DFT results

compound, theory, remark, thermopower at 300 K [μV/K]
Zr–Ti glass (62 at.% Zr and 38 at.% Ti), r²SCAN, a learned potential made the glass; some cells are partly ordered; not converged, 2.3
calcium-titanium glass (70 at.% Ca and 30 at.% Ti), r²SCAN, a learned potential made the glass; the alloy has partly unmixed; not converged, 1.5